Computed values

Within DFT (r2SCAN), Zr6GaC4 (space group Cmcm) is found to have a states at the Fermi level per eV per atom of its element (Zr 4d) of 0.45, a states at the Fermi level per eV per atom of its element (Ga 4s) of 0.012, a states at the Fermi level per eV per atom of its element (Ga 4p) of 0.18 and a states at the Fermi level per eV per atom of its element (C 2p) of 0.080.
F8Ni2Sr (space group C2) was studied in hybrid DFT (HSE06), where its sizes of the largest moments within atomic spheres (Ni) equals 0.90 μB.